Ba₄AgAsSe₂ [P4/mmm]; r2SCAN+rVV10; density ρ: 5.01 g/cm3; E_hull (compound itself excluded from the hull): 154 meV atom⁻¹; cohesive energy E_c: 4.08 eV atom⁻¹; density of states at the Fermi level: 0.10 per eV per atom
defect chalcopyrite CdIn₂Te₄ [I4̄]; r2SCAN+rVV10; slope of E_g versus pressure: 23.1 meV/GPa; calculated V(dE_g/dV): -0.66 eV; calculated hydrostatic deformation potential of the lowest direct gap (dE/d ln V): -0.66 eV; B: 28.6 GPa
SrSmCuS₃ [Pnma], (101) slab, Cu termination above half a plane of S and S, from the bulk band edges; r2SCAN meta-GGA (remark: 4f levels left out); surface ionization energy: 5.69 eV
Ca₂Cu₃Zn₄Al [P4̄m2]; r2SCAN meta-GGA; L* value: 92; a* value: -2; CIELAB b*: 8; CIELAB chroma C*: 8
rock salt TiC [Fm3̄m]; TPSS; DOS within ~0.2 eV of E_F: 0.146 states/eV per atom
terlinguaite (Hg₂OCl); r2SCAN meta-GGA; Hg phonon band center: 85 1/cm; O phonon band center: 388 1/cm; Cl phonon band center: 139 1/cm
LiAg₂BrCl₂ [Cmc2₁]; r2SCAN+rVV10; electron effective mass along c: 0.34 m_e; electron effective mass along b: 0.42 m_e; electron effective mass m_e* along the a direction: 0.53 m_e
rhombohedral DyOF, oxygen on the fluorine site (O_F); r2SCAN with HSE06 band edges; free-to-bound emission linewidth at 300 K (electron capture in charge state 0): 0.70 eV
In7Pb5 [Pmm2], +0.75% biaxial strain in the (001) plane; DFT (PBEsol); DOS within ~0.4 eV of E_F: 0.470 states/eV per atom; average in-plane stress (σ_xx + σ_yy)/2 (tensile > 0): 0.369 GPa
Re₂IrAl₂ [I4/mmm], (110) slab; DFT (PBEsol); WF: 4.91 eV
Sc₂Zn₃In₃ [Pmmm]; r2SCAN meta-GGA; G: 47.9 GPa; Young's modulus: 119 GPa; transverse contraction ratio: 0.24; density ρ: 6.78 g/cm3; B: 77.1 GPa; universal anisotropy index A^U: 0.12
Ta4CN [C2/m]; r2SCAN meta-GGA; 46 component of the elastic stiffness tensor in Voigt notation: 15.2 GPa
Ba₂LaRuO₆ [R3̄]; r2SCAN meta-GGA (remark: not the ground state; doubtful: two programs disagree under PBEsol); wavenumber of the lowest-lying optical phonon at the Brillouin zone centre (negative if imaginary): 37.40 1/cm
Sr₂MnHfSe₅ [Cmc2₁]; r2SCAN meta-GGA; Néel temperature: 32 K; mean-field critical temperature: 179 K; Curie–Weiss temperature: -184 K; magnon energy bandwidth: 19 meV; maximum spin wave speed c_max: 12 km/s
ScZn₂ [P6₃/mmc]; DFT (PBEsol); atomic volume: 16.2 Å3/atom
Ca₄Ni₃PtGa₂ [Cm]; HSE06 hybrid DFT; atomic volume: 20.2 Å3/atom
RbAuBr₆ [P1̄]; HSE06 hybrid DFT; calculated bandgap energy: 2.07 eV
PtRhNiAl₃ [P4mm], +2.4% [110] uniaxial strain; DFT (PBEsol); calculated bandgap energy: 0.00 eV
P63/mmc Ru(0001) on R-3m B6O(0001); r2SCAN+rVV10 with HSE06 band edges (remark: this method failed a lab check: a barrier's change between two metals on one substrate); Schottky barrier height for electrons: 0.945 eV; Schottky barrier height for holes: 1.86 eV
Cs₄MgCl₆ [R3̄c]; r2SCAN meta-GGA; magnetic moment: 0.00 Bohr magnetons per atom
Y₅PdGa₂ [Pbam]; r2SCAN meta-GGA; absorption cross section per unit volume of a small sphere in water from 400 to 700 nm: 23 μm²/μm³; absorption cross section per unit volume of a small sphere in water from 700 to 1350 nm: 5.9 μm²/μm³
BaZn₂Si₂O₇ [Cmcm]; r2SCAN meta-GGA; max. principal κ_L (300 K, BTE, r2SCAN): 3.37 W/m-K
Li₃Ga [Fm3̄m]; PET-OMat-S (machine-learned potential); wavenumber of the lowest-lying optical phonon at the Brillouin zone centre (negative if imaginary): 198.8 1/cm
MgPtSbO6 [P-31c]; r2SCAN meta-GGA (remark: metallic, and in good metals electrons carry most of the heat); bulk-to-shear modulus ratio: 2.02; longitudinal speed of sound: 5.64 km/s; transverse sound velocity: 3.08 km/s; average sound velocity: 3.44 km/s; Debye temperature: 456 K; minimum lattice thermal conductivity: 1.3 W/m-K